Computed values

When tavorite LiFe(SO4)F (P-1) is calculated with r²SCAN+U, the unit-cell volume is 182.6 Å³ and the number of atoms in the cell is 16.
We ran r²SCAN+rVV10 on MnGeO4 (Pbcn) and found that its unit-cell volume is 217.4 Å³ and its number of formula units Z is 4.
We ran r²SCAN on Cs<sub>2</sub>NiPdCoS<sub>4</sub> (C2/m, #12) and found that its unit-cell volume (18 atoms) is 458.0 Å³.
We ran r²SCAN on Na<sub>4</sub>GeNb<sub>2</sub>TeO<sub>12</sub> (C2, #5) and found that its unit-cell volume is 530.8 Å³ and its number of atoms in the cell is 40.
We ran r²SCAN+D3(BJ) on rhombohedral boron monosulfide (remark: doubtful: the cell may not be fully relaxed) and found that its unit-cell volume (hexagonal axes, Z = 6) is 162.4 Å³.
When As4 Hg1 Sc4 Se1 (R3m) is calculated with PBEsol, the unit-cell volume (hexagonal axes, 30 atoms) is 832.9 Å³.
We ran PBEsol on Pt<sub>2</sub>Cu<sub>2</sub>InSn (I4mm, #107) and found that its unit-cell volume is 197.6 Å³, its number of formula units Z is 2 and its volume per atom is 16.47 Å³.
When Mg<sub>2</sub>Cu<sub>3</sub>Ge<sub>2</sub> (C2/m, #12) is calculated with r²SCAN, the unit-cell volume (14 atoms) is 217.3 Å³.